Crystal & Symmetry & Case & Method & Result \\
\hline
double perovskite La$_{2}$MgPtO$_{6}$ & - & (1 1 1) facet, O-terminated, with 3 O beneath & r²SCAN & O surface-atom displacement along the outward normal, referenced to the slab center -0.34 Å \\
LuSn2 & Cmcm & (021) surface, ending in Sn over Sn and Lu & r²SCAN & Sn surface-atom displacement along the outward normal, referenced to the slab center 0.00 Å \\
orthorhombic Na$_{2}$TiCl$_{4}$ & Pbam & (1 1 0) facet, Na-terminated, with Cl beneath & r2SCAN+U & Na surface-atom displacement along the outward normal, referenced to the slab center -0.50 Å \\
triclinic BaSrLaBiO$_{6}$ & P$\bar{1}$ & (1 $\bar{1}$ 2) facet, terminated by 2 O, with O beneath & r²SCAN & O surface-atom displacement along the outward normal, referenced to the slab center -0.41 Å \\
orthorhombic Rb$_{2}$SnAs$_{2}$ & Ibam & (1 3 0) facet, Rb-terminated, with a half layer of As and As beneath & r2SCAN+rVV10 & Rb surface-atom displacement along the outward normal, referenced to the slab center -0.04 Å \\
monoclinic MnIr$_{5}$ & P2/m & (0 0 1) facet, terminated by 2 Ir, with MnIr beneath & r²SCAN & Ir surface-atom displacement along the outward normal, referenced to the slab center -0.07 Å \\
Gd2Ir3Al9 & Cmcm & (110) surface, ending in Al over GdIr2Al5 & r²SCAN & Al surface-atom displacement along the outward normal, referenced to the slab center -0.07 Å \\
Sc2Zr2O7 & C2/m & (111) surface, ending in O over O and Sc & r²SCAN & O surface-atom displacement along the outward normal, referenced to the slab center -0.12 Å \\
orthorhombic Y$_{3}$Pd$_{5}$ & Cmcm & (1 1 0) facet, terminated by a half layer of Pd, with Y beneath & r²SCAN & Pd surface-atom displacement along the outward normal, referenced to the slab center -0.51 Å \\
hexagonal LaZn$_{5}$ & P6/mmm & (10$\bar{1}$1) facet, terminated by a half layer of Zn, with Zn and LaZn$_{2}$ beneath & r²SCAN & Zn surface-atom displacement along the outward normal, referenced to the slab center -0.20 Å \\
LuH3 & P-3c1 & (0001) surface, ending in 3 H over H & r²SCAN & H surface-atom displacement along the outward normal, referenced to the slab center 0.03 Å \\
orthorhombic SrMgPt & Pnma & (1 0 1) facet, SrPt-terminated, with Sr beneath & r²SCAN & Pt surface-atom displacement along the outward normal, referenced to the slab center -0.32 Å; Sr surface-atom displacement along the outward normal, referenced to the slab center 0.13 Å \\
hexagonal yttrium disilicide & - & (10$\bar{1}$0) facet, Si-terminated, with Y beneath & r²SCAN & Si surface-atom displacement along the outward normal, referenced to the slab center -0.15 Å \\
orthorhombic Ba$_{2}$Pd$_{5}$In$_{4}$ & Fmmm & (0 1 0) facet, terminated by a half layer of Ba$_{2}$Pd, with 2 In beneath & r²SCAN & Ba surface-atom displacement along the outward normal, referenced to the slab center -0.10 Å; Pd surface-atom displacement along the outward normal, referenced to the slab center -0.15 Å \\
pinchite (Hg$_{5}$O$_{4}$Cl$_{2}$) & - & (1 3 0) facet, Cl-terminated, with HgO$_{2}$ beneath & r²SCAN & Cl surface-atom displacement along the outward normal, referenced to the slab center -0.21 Å \\
Pt2PdAl & Fmmm & (111) surface, ending in Pt over PtAl & r²SCAN & Pt surface-atom displacement along the outward normal, referenced to the slab center -0.12 Å \\
tetragonal CaMg$_{3}$SiN$_{4}$ & I4$_{1}$/a & (1 0 1) facet, Mg-terminated, with Mg (out of MgN), MgN, N (out of MgN) and CaMg beneath & r²SCAN & Mg surface-atom displacement along the outward normal, referenced to the slab center -0.34 Å \\
orthorhombic SrCu$_{2}$O$_{3}$ & Cmmm & (1 1 1) facet, O-terminated, with Cu beneath & r²SCAN & O surface-atom displacement along the outward normal, referenced to the slab center -0.24 Å \\
tetragonal Au$_{3}$SnSb$_{2}$ & I4/mmm & (0 0 1) facet, Au-terminated, with Sb beneath & r²SCAN & Au surface-atom displacement along the outward normal, referenced to the slab center -0.12 Å \\
tr3-calcium disilicide & - & (10$\bar{1}$4) facet, Si-terminated, with Ca beneath & r²SCAN & Si surface-atom displacement along the outward normal, referenced to the slab center -0.17 Å \\
triclinic EuMo$_{6}$S$_{8}$ & - & (1 $\bar{1}$ 0) facet, terminated by a half layer of S, with S beneath & r²SCAN & S surface-atom displacement along the outward normal, referenced to the slab center 0.09 Å \\
monoclinic La$_{2}$Al$_{2}$Ge$_{3}$ & C2/m & (1 0 $\bar{1}$) facet, Ge-terminated, with Al beneath & r²SCAN & Ge surface-atom displacement along the outward normal, referenced to the slab center -0.22 Å \\
rock-salt InAs & Fm-3m & (111) surface, ending in half a plane of As over In & r²SCAN & As surface-atom displacement along the outward normal, referenced to the slab center 0.04 Å \\
AuCrS2 (gold chromium sulfide) & R-3m & (01-15) surface plane, top layer half a layer of Au, then S & r²SCAN & Au surface-atom displacement along the outward normal, referenced to the slab center -1.23 Å \\
tetragonal ordered Mg$_{0.25}$Zn$_{0.75}$Te & I$\bar{4}$2m & (1 0 2) facet, MgZn$_{3}$Te$_{4}$-terminated, with MgZn$_{3}$Te$_{4}$ beneath & r2SCAN+rVV10 & Te surface-atom displacement along the outward normal, referenced to the slab center 0.20 Å; Zn surface-atom displacement along the outward normal, referenced to the slab center -0.56 Å; Mg surface-atom displacement along the outward normal, referenced to the slab center -0.47 Å \\
Ca2NiO4 & I4/mmm & (001) surface, ending in O over Ca & r²SCAN & O surface-atom displacement along the outward normal, referenced to the slab center 0.01 Å \\
trigonal AlGeO$_{3}$ & P$\bar{3}$1m & (0001) facet, Ge-terminated, with 3 O beneath & r²SCAN & Ge surface-atom displacement along the outward normal, referenced to the slab center 0.04 Å \\
monoclinic ZnVP$_{2}$O$_{7}$ & P2$_{1}$/c & (1 1 0) facet, O-terminated, with O and ZnVO$_{5}$ beneath & r2SCAN+U & O surface-atom displacement along the outward normal, referenced to the slab center -0.07 Å \\
orthorhombic YSc & Pmma & (1 0 1) facet, Sc-terminated, with Y beneath & r²SCAN & Sc surface-atom displacement along the outward normal, referenced to the slab center -0.18 Å \\
triclinic C$_{2}$H$_{8}$Br$_{3}$CuNO & P$\bar{1}$ & (0 0 1) facet, Br-terminated, with H and Cu beneath & r2SCAN+rVV10 & Br surface-atom displacement along the outward normal, referenced to the slab center -0.24 Å \\
Sr2Ir & Fm-3m & (111) surface, ending in Sr over Ir & r²SCAN & Sr surface-atom displacement along the outward normal, referenced to the slab center 0.13 Å \\
tetragonal SrAgSeF & P4/nmm & (1 0 2) facet, AgF-terminated, with Se beneath & r²SCAN & F surface-atom displacement along the outward normal, referenced to the slab center -0.05 Å; Ag surface-atom displacement along the outward normal, referenced to the slab center -0.40 Å \\